1. Pt2GeSi (space group Pmn21, #31): LDA unit cell volume 121.6 Å³, number of formula units Z 2
2. Mg5SrSb4 (space group P-3m1, #164): r²SCAN unit cell volume 282.7 Å³, number of atoms in the cell 10
3. SnNiPd2 (space group P4/mmm, #123): MACE-MPA-0 (machine-learned potential) unit cell volume 61.66 Å³, number of atoms in the cell 4
4. LuYRu2Si2 (space group P4mm): MS-B86bl unit cell volume 112.6 Å³, number of formula units Z 1